* amorphous Zn0.74W0.2In0.06O1.43: r2SCAN+rVV10 (remark: a learned potential made the glass) harmonic lattice specific heat CV at 100 K 0.205 J/(g K), harmonic lattice specific heat CV at 150 K 0.281 J/(g K), harmonic lattice specific heat CV at 200 K 0.338 J/(g K), harmonic lattice specific heat CV at 250 K 0.380 J/(g K), harmonic lattice specific heat CV at 300 K 0.410 J/(g K), harmonic lattice specific heat CV at 400 K 0.451 J/(g K)
* Al6IrSi2 in P-62m: r2SCAN mean imaginary dielectric constant ε₂ due to interband transitions at wavelengths of 800 to 2500 nm 30
* Ag2SiS3 in Cmc21: r2SCAN + spin-orbit coupling intrinsic Seebeck coefficient at 900 K with DOS scattering -929 uV/K
* HfSn3S4Se4 in Cm, sheet, 1 layer: MACE-MPA-0+D3(BJ) (machine-learned potential) cleavage energy Ecl 0.41 J/m2
* Ru4Rh5 in R-3m, spin-orbit: if heavy: r2SCAN with the coupling to phonons r2SCAN electronic specific heat coefficient γ, including any spin-orbit correction 31.84 mJ/(mol K²)
* AgCa6Pt in Amm2, +2.25% [010] uniaxial strain, lateral dimensions fixed: r2SCAN minimum optical phonon frequency ω_min at the Γ point (imaginary modes negative) 55.50 cm-1
* O4SiZn2 phase II: r2SCAN+rVV10 calculated direct gap Eg^dir 3.47 eV [observed: O4SiZn2 (willemite, R-3): band gap 5.4 eV]
* O4PuSr in C2/m: r2SCAN and HSE06 strongest IR peak position 312 cm-1, IR intensity of the most intense mode 1924 km/mol, total integrated IR intensity 4784 km/mol, highest polar longitudinal optical phonon frequency 742 cm-1
* MgRhScSn in F-43m: PBEsol (remark: doubtful) mean magnitude of the group velocity on the Fermi surface 5.915 10⁵ m/s
* Eu3(BH4)3(BO3) in Cmc21: r2SCAN number of 5d electrons per europium atom in filled states 0.9, occupied Eu 5d band centre relative to the VBM -6.86 eV, number of 4f electrons per europium atom in filled states 7.0, occupied Eu 4f band centre relative to the VBM -0.24 eV, number of 1s electrons per hydrogen atom in filled states 1.0, occupied H 1s band centre relative to the VBM -7.25 eV
* Bi3O7Ta in P-1, Mn_Ta, at (0, 0, 0.5) on the 1b Wyckoff position: r2SCAN with HSE06 band edges (remark: further charges may be stable) emission FWHM at 300 K for hole capture in charge state -2 0.64 eV
* amorphous Al50Si50 oxynitride with 6% N: r2SCAN+rVV10 (remark: a learned potential made the glass) density d 2.71 g/cm³
* Mn6O12Ti in P-1: r2SCAN+U electron m* at 21° relative to [101] 1.4 m_0, electron m* at 6° relative to [1−1−1] 2.3 m_0, electron m* at 10° relative to [110] 3.4 m_0
* CuPd14Te in Amm2: r2SCAN ρλ product along the least favorable axis 19.0 ×10⁻¹⁶ Ω m², charge-current spin polarization Pj -10 %
* F2OSe in Pca21: r2SCAN+rVV10 calculated bandgap 4.47 eV
* Na2Te in Fm-3m: RPBE a-axis lattice constant 7.456 Å [observed: a = 7.329 Å (antifluorite)]
* AuCu2Pt in Pmmm: r2SCAN bulk modulus B0 183 GPa
* Al5Co2Ti in I4/mmm: PBEsol bulk modulus B0 136 GPa
* CuFSeSr in P4/nmm: PBEsol (remark: doubtful) εs 13.1
* Sc3Sn in P63/mmc, (20-21) surface: r2SCAN surface energy σ 1.16 J/m2
* Pt5ZnAs in P4/mmm: r2SCAN CIE 1976 lightness 86, a* 0.00, yellowness (b*) 1, colour coordinate C* (CIELAB) 2
* Yb(IO3)3·2H2O in P-1: r2SCAN+rVV10 elastic modulus c11 99.7 GPa, elastic modulus c12 17.5 GPa, elastic modulus c13 24.7 GPa, elastic modulus c22 44.7 GPa, elastic modulus c23 13.2 GPa, elastic modulus c33 75.7 GPa
* CdC2O4·3H2O in P-1: r2SCAN+rVV10 maximum Pockels coefficient r_max 0.00 pm/V, maximum n³r 0.00 pm/V, max. EO figure of merit n³r/εr (εr parallel to the field) 0.00 pm/V
* Rh(001) bonded to Li3PO4(010): r2SCAN+rVV10 with HSE06 band edges Schottky barrier to the conduction band 4.42 eV
* InAl2N3 in Cc, holes: HSE06 + spin-orbit coupling absolute Seebeck coefficient S(T = 900 K) at doping level N = 1e+18 cm⁻³ 799 uV/K, absolute Seebeck coefficient S(T = 900 K) at doping level N = 1e+19 cm⁻³ 601 uV/K, absolute Seebeck coefficient S(T = 900 K) at doping level N = 1e+20 cm⁻³ 403 uV/K, absolute Seebeck coefficient S(T = 900 K) at doping level N = 1e+21 cm⁻³ 212 uV/K
* Zn2Fe7O12 in I41/amd: r2SCAN+U Nv at 300 K 1.9e+20 cm⁻³, energy separation to the next valence band of the same spin 0.00 eV, depth of the opposite-spin valence-band top below the VBM 1.57 eV
* As3BGa4N2 in R3m: MS-PBEl density of states within about 0.2 eV of the Fermi energy 0.127 states/eV per atom
* MnNb2S6 in C2/m: r2SCAN+rVV10 total magnetic moment per atom 0.00 μB/atom
* Se3SnSr in Pnma: r2SCAN+rVV10 electron effective mass along the b axis 0.27 m_0, me*[001] 0.81 m_0, electron effective mass along a 1.0 m_0
* Fe5HoP3 in Pnma: r2SCAN M_tot (excl. 4f) 0.00 μB per formula unit
* RbH2SBr in Pmma: HSE06 calculated single-layer band gap 4.79 eV
* Mg2RhSi2 in P4/mbm: r2SCAN mean imaginary dielectric constant ε₂ due to interband transitions at wavelengths of 800 to 2500 nm 8.4